Calculated properties

Pb2CdSSe2 (Imm2) by r2SCAN+SOC (remark: doubtful) → hole effective mass (harmonic mean over directions) 0.302 m₀
AgGaTeSe (Cc) by HSE06+SOC → thermopower S (undoped, T = 600 K) -655 μV/K, thermopower S (undoped, T = 900 K) -459 μV/K
La₆Ir₄Pd (I4̄2m) by r2SCAN → unscreened Drude plasma energy 3.04 eV, lowest unscreened intraband plasma energy over electric-field directions 2.73 eV, position of the lowest plasmon resonance 11.39 eV, total solar absorptance of an opaque surface 46 %, visible light transmittance of a 10 nm film 21 %, spectral extent of optical hyperbolicity 0.00 eV
C26H32Cl2MnN4O2 (P-1) by r2SCAN+rVV10 → net magnetization 0.1 μB per atom
YMg₃Rh₈ (R3m) by r2SCAN → 4d orbital population per Y atom (occupied states) 2.1, occupied Y 4d band center relative to the Fermi level -2.48 eV, 4d orbital population per Rh atom (occupied states) 8.4, occupied Rh 4d band center relative to the Fermi level -2.51 eV
Nb₂AuC (R3̄m) by HSE06 → electronic DOS in a window of about ±0.4 eV centered on the Fermi energy 0.409 states/eV per atom
TbNiIn₂ (Cmcm) by r2SCAN (remark: metallic, and in good metals electrons carry most of the heat) → Wiedemann–Franz electronic thermal conductivity at 300 K 29 W m⁻¹ K⁻¹, Pugh ratio (K/G) 1.98, speed of longitudinal sound waves 4.08 km s⁻¹, S-wave velocity VS 2.24 km s⁻¹, average sound speed v_avg 2.49 km s⁻¹, Debye temperature θD 271 K, minimum lattice contribution to the thermal conductivity 0.63 W m⁻¹ K⁻¹
CaCo₂F₆ (P3̄1m) by r2SCAN+U → magnitude of the Co quadrupole coupling constant 98.4 MHz, highest Co NQR frequency 21.1 MHz, principal EFG component Vzz at the F site -5.88 ×10²¹ V/m², F-site field-gradient asymmetry parameter 0.12
Ni₁₂Al₃Si (P4/mmm) by r2SCAN → Ni 3d partial density of states at the Fermi level per eV per Ni atom 0.67, Al 3p partial density of states at the Fermi level per eV per Al atom 0.14, Si 3p partial density of states at the Fermi level per eV per Si atom 0.18
Zr₈In (I4/mmm) by r2SCAN → ε1 at 633 nm -5.2, imaginary part of the dielectric constant at a wavelength of 633 nm 20
orthorhombic LuGaO₃, at 300 K by r2SCAN → frequency ω at which the normalized cumulative κL of 100 nm grains reaches 50% 79 1/cm, frequency ω at which the normalized cumulative κL of 100 nm grains reaches 90% 311 1/cm
MnPd₅As (P4/mmm), spins up-up-down by PBEsol (remark: doubtful) → ΔE vs. the calculation with initially parallel spins 78.94 meV per Mn atom
MgTi₃O₄ (Pm3̄m) by r2SCAN+U → largest local moment 1.24 Bohr magnetons, magnetisation μ0M 0.00 T, energy by which FM order is favored over the best competing order -178 meV per magnetic atom
NbNiPt (C2/c) by r2SCAN → V/N 14 A^3/atom
SrBiAlS₄ (P2₁/m) by r2SCAN+rVV10 → calculated SOC-corrected minimum direct gap 1.88 eV
sodium cobalt phosphate (NaCoPO₄) (P2₁/c), at 300 K by r2SCAN+U → isochoric heat capacity per unit volume 2.10 MJ/(m³ K)
NiPt₃Te₄ (Fmmm), +1% biaxial strain in the (001) plane by PBEsol+DMFT → max. long-lived d moment (PM state) 0.306 Bohr magnetons, largest instantaneous d-shell magnetic moment 0.950 Bohr magnetons, quasi-particle mass in units of the bare band mass 1.404
BiAtBr₄ (C2/c) by r2SCAN+rVV10 → V/N 39 A^3/atom
BaMg₂Ag₄(101) surface (I4/mmm), Mg-terminated, with 2 Ag beneath by r2SCAN → work function 3.6 eV
NaPtIn₂ (Fm3̄m) by r2SCAN+rVV10 → net magnetization 0.0 μB per atom
TaFe₂ (P6₃/mmc) by PBEsol+DMFT at 600 K with a fixed double counting → spectral weight on magnetic ions normalised to the total at the poorer edge of the DMFT energy gap, assigned 0 if there is no gap or a broad band sets it 0.00 %
ScPt₂Ga (I4/mmm) by r2SCAN → N(EF) including spin-orbit coupling 0.13 per eV per atom
Zr₂Ni₂Sn (P4/mbm) by r2SCAN → modulus of elasticity in shear 67.1 GPa, E 174 GPa, Poisson's ratio (μ) 0.30, density 8.14 g/cm^3, bulk modulus (K) 146 GPa, universal anisotropic index 0.11
Nb₃SeI₃Br₄ (P3m1), at 300 K by r2SCAN+rVV10 → 50% thermal conductivity accumulation frequency 31 1/cm, 90% thermal conductivity accumulation frequency 71 1/cm
Rb₂MnSc₂Te₆ (C2/m) by r2SCAN+rVV10 → shortest Mn–Te bond length 2.77 Å, shortest Sc–Te bond length 2.91 Å, shortest Rb–Te bond length 3.59 Å
orthorhombic PtO₂(100) grown on rhombohedral BaTiO₃(112̄0) by r2SCAN+rVV10 with HSE06 band edges → valence band discontinuity ΔEv (positive if higher in PtO₂) 1.03 eV, conduction band discontinuity ΔEc (positive if higher in PtO₂) -0.526 eV
SiGe (Ge content 78.125%)–Si heterointerface, pseudomorphic on Si₀.₇₅Ge₀.₂₅(001) by HSE06+SOC → conduction band discontinuity ΔEc (positive if higher in Si) -0.443 eV, valence band discontinuity ΔEv (positive if higher in Si₀.₂₁₈₇₅Ge₀.₇₈₁₂₅) 0.694 eV, calculated bandgap of Si₀.₂₁₈₇₅Ge₀.₇₈₁₂₅ 0.710 eV, calculated bandgap of Si 0.961 eV
Fe₄Co₂GaBi₂ (Cmcm) by r2SCAN → net magnetization 1.7 μB per atom
wolframite indium tantalate by DD-r2SCANH with spin-orbit coupling → DD-r2SCANH minimum direct gap minus fundamental gap 0.18 eV
YTiSbO₆ (P312) by r2SCAN shifted to the HSE06 gap → refractive index for 589 nm light polarised normal to the c axis 2.08, nc(589 nm) 1.98
C₁₀H₁₅Br₂Cl₃O (P2₁) by r2SCAN+rVV10 → stiffness matrix element C46 1.3 GPa
TiGeO₄ (P2₁), 2 + 2 superlattice by HSE06 (remark: doubtful) → hole effective mass (harmonic mean over directions) 2.274 m₀